{"compound": "SmOs2Si2", "space_group": "I4/mmm, no. 139", "method": "r2SCAN", "elastic modulus c11 [GPa]": 298, "elastic modulus c12 [GPa]": 102, "elastic modulus c13 [GPa]": 115, "elastic modulus c33 [GPa]": 243, "elastic modulus c44 [GPa]": 95.0, "elastic modulus c66 [GPa]": 120}
{"compound": "Tb2CoGe2", "space_group": "C2/m, no. 12", "method": "r2SCAN", "elastic modulus c11 [GPa]": 158, "elastic modulus c12 [GPa]": 55.4, "elastic modulus c13 [GPa]": 33.0, "elastic modulus c22 [GPa]": 179, "elastic modulus c23 [GPa]": 68.8, "elastic modulus c33 [GPa]": 163}
{"compound": "InAl2Sb3", "space_group": "Cc, no. 9", "method": "r2SCAN+rVV10 and r2SCAN", "elastic modulus c46 [GPa]": -8.2}
{"compound": "Ni2SiAs", "space_group": "Pbca", "method": "r2SCAN", "elastic modulus c11 [GPa]": 239, "elastic modulus c12 [GPa]": 130, "elastic modulus c13 [GPa]": 105, "elastic modulus c22 [GPa]": 208, "elastic modulus c23 [GPa]": 132, "elastic modulus c33 [GPa]": 232}
{"compound": "Ba2HgO2Br2", "space_group": "C2/m, no. 12", "method": "r2SCAN+rVV10", "elastic modulus c11 [GPa]": 81.8, "elastic modulus c12 [GPa]": 29.6, "elastic modulus c13 [GPa]": 28.9, "elastic modulus c22 [GPa]": 61.9, "elastic modulus c23 [GPa]": 30.1, "elastic modulus c33 [GPa]": 52.0}
{"compound": "Ba3WO6", "space_group": "C2/m, no. 12", "method": "r2SCAN", "elastic modulus c46 [GPa]": -13.3}
{"compound": "Tl2BeBr4", "space_group": "P21/m, no. 11", "method": "r2SCAN+rVV10", "elastic modulus c46 [GPa]": -1.0}
{"compound": "ZrAu9", "space_group": "C2/m, no. 12", "method": "r2SCAN", "elastic modulus c46 [GPa]": 4.0}
{"compound": "Cu3Au-type Ag3Au", "method": "r2SCAN", "elastic modulus c11 [GPa]": 137, "elastic modulus c12 [GPa]": 103, "elastic modulus c44 [GPa]": 42.9}
{"compound": "ZrRh2Pd", "space_group": "P4/mmm, no. 123", "method": "r2SCAN", "elastic modulus c11 [GPa]": 312, "elastic modulus c12 [GPa]": 163, "elastic modulus c13 [GPa]": 168, "elastic modulus c33 [GPa]": 311, "elastic modulus c44 [GPa]": 129, "elastic modulus c66 [GPa]": 129}
{"compound": "Rb2SiS3", "space_group": "C2/m, no. 12", "method": "r2SCAN+rVV10", "elastic modulus c44 [GPa]": 6.0, "elastic modulus c55 [GPa]": 13.4, "elastic modulus c66 [GPa]": 3.7, "elastic modulus c15 [GPa]": 7.1, "elastic modulus c25 [GPa]": -0.1, "elastic modulus c35 [GPa]": -0.3}
{"compound": "CsNO2", "space_group": "P3121, no. 152", "method": "r2SCAN", "elastic modulus c11 [GPa]": 29.8, "elastic modulus c12 [GPa]": 11.8, "elastic modulus c13 [GPa]": 13.0, "elastic modulus c33 [GPa]": 30.4, "elastic modulus c44 [GPa]": 6.4, "elastic modulus c14 [GPa]": 0.2}